At the r2SCAN+rVV10 level, tetragonal BeGeN2 (P4_12_12, #92) shows a work of adhesion to Ag(111) (r2SCAN+rVV10) of 1.54 J m⁻², a r2SCAN+rVV10 interfacial energy with Ag(111) of 1.34 J m⁻² and a ratio of work of adhesion to work of cohesion for the interface with Ag(111) (DFT, r2SCAN+rVV10) of 0.66.